Simulation summary

According to r²SCAN, MoW$_2$Ta (Immm) (at p = 16 GPa) has a lowest optical phonon frequency at Γ (imaginary shown as negative) of 163.8 cm-1.
At the r2SCAN+rVV10 level, face-centered cubic Pd (110) on top of rhombohedral B$_6$As (01-12) (remark: this method failed a lab check: work of separation) shows a work of separation per unit area of 3.25 J/m2.
At the r²SCAN level, ordered W$_{0.5}$Mo$_{0.5}$O$_3$ (R3m) shows a formation enthalpy of -2.17 eV atom⁻¹.
At the r2SCAN+rVV10 level, Pt$_2$PdBa$_6$ (P-31m) shows a Ba 5d contribution to N(E$_F$) in states per eV per Ba atom of 0.45, a Pd 4d contribution to N(E$_F$) in states per eV per Pd atom of 0.029 and a Pt 5d contribution to N(E$_F$) in states per eV per Pt atom of 0.030.